Formula & Space group & Theory & Distance to the convex hull [meV atom⁻¹] & Theoretical density [g/cm^3] & ΔHf (incl. SOC) [eV/atom] \\
\hline
orthorhombic FrY₂F₇ & Cmmm, no. 65 & r2SCAN & 0.0 & 4.93 & -4.176 \\